Simulation summary

1. rhombohedral As5Ni2Se4Y9 (R-3m): r2SCAN meta-GGA density 5.95 g/cm³, energy relative to competing phases 27 meV/atom, cohesive energy (E_coh) 5.30 eV per atom, DOS at E_F 0.39 per eV per atom
2. δ-molybdenum mononitride (P63mc): r2SCAN meta-GGA density 9.05 g/cm³, energy relative to competing phases 37 meV/atom, DOS at E_F 0.35 per eV per atom [expt.: MoN (hexagonal): density = 9.18 g/cm³ (theoretical density)]
3. monoclinic DyLiTe2 (P2/m): r²SCAN+rVV10 density 5.76 g/cm³, energy relative to competing phases 27 meV/atom
4. orthorhombic lead bismuth oxyiodide (PbBiO2I) (Cmcm): r2SCAN meta-GGA density 8.35 g/cm³, energy relative to competing phases -51 meV/atom, cohesive energy (E_coh) 3.63 eV per atom
5. alpha-tin, (001)-plane biaxial strain: -3%: r2SCAN meta-GGA density 5.755 g/cm³, mean nearest-neighbor separation 2.815 angstrom, minimum first-shell coordination distance d_min of Sn 2.815 angstrom, longest center-to-vertex distance in the Sn coordination polyhedron 2.815 angstrom, strain along the (001) plane normal 2.784 % [expt.: unstrained Sn (grey, diamond, Fd-3m): density = 5.75 g/cm³ (298 K)]
6. Bi4Ge3Te9 (R-3m): r²SCAN+rVV10 density 7.24 g/cm³, cohesive energy (E_coh) 2.98 eV per atom
7. orthorhombic Ni3Rb2S4 (Fmmm): r2SCAN meta-GGA density 3.92 g/cm³, cohesive energy (E_coh) 3.91 eV per atom
8. CsCl-type RhZn: r2SCAN meta-GGA density 10.50 g/cm³, energy relative to competing phases -41 meV/atom, cohesive energy (E_coh) 3.89 eV per atom, DOS at E_F 0.47 per eV per atom
9. Ru2P (Pnma): r2SCAN meta-GGA density 9.82 g/cm³, energy relative to competing phases 21 meV/atom, cohesive energy (E_coh) 5.77 eV per atom, DOS at E_F 0.67 per eV per atom [expt.: density = 9.855 g/cm³ (x-ray)]
10. trigonal Bi2Ge2Se2Te3 (P-3m1): r²SCAN+D4 density 7.02 g/cm³, energy relative to competing phases 56 meV/atom
11. Mg2CoH6 (Fm-3m): r2SCAN meta-GGA density 2.95 g/cm³, cohesive energy (E_coh) 2.70 eV per atom, DOS at E_F 0.12 per eV per atom
12. trigonal AlGaSb2 (P3m1): DFT (PBEsol) density 4.878 g/cm³, mean nearest-neighbor separation 2.656 angstrom, a-axis length 4.330 angstrom, lattice parameter c 7.133 angstrom, ⟨d_NN⟩ (Sb site, 4-fold coordination) 2.659 angstrom